First-principles data

ZrZnPN in R-3m, rhombohedral / r2SCAN shifted to the HSE06 gap / calculated E_onset − Eg: 1.21 eV / direct absorption onset at α = 10 μm⁻¹: 2.50 eV / α at 589 nm (direct transitions only): 5.5 per μm / maximum theoretical PV efficiency for a 0.5-micrometer-thick absorber (direct absorption only): 5.5 %
IrBiAs in P2_1/c, monoclinic / r2SCAN shifted to the HSE06 gap+SOC / calculated E_onset − Eg: 0.18 eV / direct absorption onset at α = 10 μm⁻¹: 1.08 eV / α at 589 nm (direct transitions only): 45 per μm / maximum theoretical PV efficiency for a 0.5-micrometer-thick absorber (direct absorption only): 6.7 %